First-principles data

HSE06 predicts that Sr on Hf's site next to a vacancy of O in monoclinic HfO2 (P21/c) (remark: the host may rearrange around Sr_Hf–v_O(+2); a lower state of Sr_Hf–v_O(+2) may be missing) has a transition level ε(2+/0) measured from the VBM of 0.76 eV and a transition level ε(2+/0) measured down from the CBM of 4.92 eV.

r2SCAN with HSE06 band edges predicts that substitutional molybdenum on the tantalum site in CsTa3O12Se2 (P-3m1, #164) (Wyckoff 2d, x = 1/3, y = 2/3, z = 0.3) (remark: further charges may be stable) has a transition level ε(+/2−) measured from the VBM of 3.11 eV and a transition level ε(+/2−) measured down from the CBM of 1.03 eV.

DD-RSH-CAM predicts that a hydrogen interstitial defect in MoW2Se6 (P-6m2, #187) has a transition level ε(+/0) measured from the VBM of 1.20 eV and a transition level ε(+/0) measured down from the CBM of 0.35 eV.

HSE06 gives a vacancy on the barium sublattice in BaO2 (C2/c, #15) (remark: further charges may be stable) a transition level ε(−/2−) measured from the VBM of 0.85 eV and a transition level ε(−/2−) measured down from the CBM of 4.14 eV.

r2SCAN with HSE06 band edges predicts that a vacancy on the fluorine sublattice in CsSiP2O7F (P2_1, #4) has a transition level ε(+/0) measured from the VBM of 4.90 eV, a transition level ε(+/0) measured down from the CBM of 2.37 eV, a transition level ε(0/−) measured from the VBM of 5.62 eV and a transition level ε(0/−) measured down from the CBM of 1.65 eV.

PBE0 predicts that substitutional tungsten on the hafnium site adjacent to substitutional strontium on the hafnium site in ZrHfO4 (Pc, #7) (long-range-ordered alloy) (remark: the host may rearrange around Sr_Hf–W_Hf(+3); the host may rearrange around Sr_Hf–W_Hf(+2)) has a transition level ε(3+/2+) measured from the VBM of 0.81 eV.

r2SCAN predicts that a silver interstitial defect in amorphous Al2O3 (site-to-site average) (remark: the same calculation in HSE06 failed its lab check; a learned potential made the glass) has a transition level ε(3+/2+) measured from the VBM of -0.88 eV, a transition level ε(2+/+) measured from the VBM of -0.23 eV, a transition level ε(+/0) measured from the VBM of 3.46 eV, a transition level ε(0/−) measured from the VBM of 3.27 eV and a transition level ε(+/−) measured from the VBM of 3.37 eV.

HSE06 predicts that substitutional carbon on the arsenic site in cubic BAs has a transition level ε(0/−) measured from the VBM of 0.07 eV and a transition level ε(0/−) measured down from the CBM of 1.76 eV.

r2SCAN with HSE06 band edges gives Si on Al's site in Cu2GaAlO4 (P-3m1) a transition level ε(+/0) measured from the VBM of 2.80 eV and a transition level ε(+/0) measured down from the CBM of 0.09 eV.

HSE06 predicts that a vacancy on the oxygen sublattice adjacent to substitutional potassium on the tin site in alpha-SnO (remark: at or just beyond a band edge in HSE06) has a transition level ε(+/−) measured from the VBM of 0.66 eV.

r2SCAN with HSE06 band edges gives interstitial nitrogen in baddeleyite-type TaON (remark: further charges may be stable) a transition level ε(3+/+) measured from the VBM of 0.73 eV, a transition level ε(3+/+) measured down from the CBM of 2.39 eV, a transition level ε(+/−) measured from the VBM of 1.80 eV, a transition level ε(+/−) measured down from the CBM of 1.32 eV and a transition level ε(−/3−) measured from the VBM of 2.84 eV.

HSE06 predicts that substitutional calcium on the silicon site in amorphous SiN1.333 (site-to-site average) (remark: this method failed its lab check in oxides; a learned potential made the glass; the carrier often lies away from the defect) has a transition level ε(0/2−) measured from the VBM of 1.37 eV and a transition level ε(0/2−) measured down from the CBM of 2.84 eV.

r2SCAN+rVV10 with HSE06 band edges predicts that Hf on Nb's site in Au3NbTe4 (P-43m) has a transition level ε(0/−) measured from the VBM of 0.05 eV and a transition level ε(0/−) measured down from the CBM of 1.52 eV.

HSE06 gives substitutional nitrogen on the oxygen site in anti-K2NiF4-type Ca4Sb2O a transition level ε(0/−) measured from the VBM of 0.01 eV and a transition level ε(0/−) measured down from the CBM of 1.53 eV.

r2SCAN+rVV10 with HSE06 band edges predicts that Cd vacancy in Cd2Sn2SbP3 (C2) (remark: further charges may be stable) has a transition level ε(0/2−) measured from the VBM of 0.58 eV and a transition level ε(0/2−) measured down from the CBM of 0.23 eV.

r2SCAN predicts that a vacancy on the oxygen sublattice adjacent to a vacancy on the hafnium sublattice in HfSiO4 (I4_1/amd, #141) has a transition level ε(0/2−) measured from the VBM of 0.79 eV and a transition level ε(2−/3−) measured from the VBM of 3.76 eV.